Q: What does r²SCAN give for the (001) facet of La4ZnIn3 (P4/mmm) (top layer In, then La, In, La and Zn and, on the other side, top layer La, then In, La and Zn)?
A: The average surface energy of the two slab faces is 1.14 J/m2 and the mean surface stress (fxx + fyy)/2 (tension positive) is 0.5 N/m.

Q: What does r2SCAN+U shifted to the HSE06 gap give for Sr3CoScO6 (R-3c)?
A: The refractive index n (λ → ∞) is 1.99, the clamped-ion dielectric permittivity ε(∞) is 3.96, the refractive index n (λ = 589 nm) is 2.04, the static electronic birefringence is 0.110, the optical anisotropy Δn (589 nm) is 0.124 and the V-number is 31.

Q: What does r2SCAN with HSE06 band edges give for vanadium at the Zn position in ZnInPS (R3m)?
A: The zero-phonon energy for electron capture at a centre of charge +1 is 0.94 eV, the Franck–Condon shift for electron capture at charge +1 is 0.36 eV, the mean phonon energy ħω for electron capture at q = +1 is 27 meV, the lower-bound estimate of the Huang–Rhys parameter S for electron trapping in charge state +1 is 13.1, the classical activation energy for non-radiative electron capture by a centre of charge +1 is 0.23 eV and the emission peak energy for radiative electron capture in charge state +1 is 0.58 eV.

Q: What does r2SCAN + SOC give for YCuSnTe3 (Pnma)?
A: The r2SCAN+SOC band gap is 0.66 eV.

Task: estimate the GGA-PBEsol result for Al4N2PAs (R3m) (+2.4% equibiaxial strain in (11-20)).
Answer: calculated band gap Eg 0.00 eV

Q: What does Boltzmann equation in r2SCAN give for Mg4B6O13 (I-43m) (temperature: 300)?
A: The r2SCAN BTE mode-averaged phonon linewidth normalized by frequency at room temperature is 0.71 %.

Task: estimate the r2SCAN shifted to the HSE06 gap result for NaAg(BF4)2 (R-3).
Answer: refractive index n (λ → ∞) 1.41, clamped-ion dielectric permittivity ε(∞) 1.99, refractive index n (λ = 589 nm) 1.42, static electronic birefringence 0.002, optical anisotropy Δn (589 nm) 0.002 and V-number 120

Task: estimate the r2SCAN+D3(BJ) result for a two-dimensional crystal of gallium selenide (bilayer, one layer rotated by 180°, Se directly above Se).
Answer: interlayer binding energy Eb of the two sheets 0.164 J/m2

Q: What does r2SCAN+D3(BJ) give for CaSbO2Cl (P21/m)?
A: The E_form is -2.33 eV atom⁻¹.

Q: What does r2SCAN+SOC give for BaAu2Sn2 (I4/mmm) (at the lattice parameters of BaAu2Ga2)?
A: The average DOS within approximately ±0.2 eV of the Fermi level is 0.381 states/eV per atom.

Task: estimate the r2SCAN+rVV10 shifted to the HSE06 gap result for C8H5ClO3 (P2_1/c).
Answer: E_onset (direct absorption, α = 1/μm) 3.26 eV, calculated absorption onset relative to the band gap 0.01 eV, E_onset (direct absorption, α = 10/μm) 3.32 eV, direct absorption coefficient at 589 nm 0.00 per μm and η_max of an ideal 0.5 μm thick solar cell (direct transitions only) 2.5 %

Task: estimate the r²SCAN result for the (20-21) surface of Sc4SbS3 (P63/mmc).
Answer: surface energy 0.99 J/m2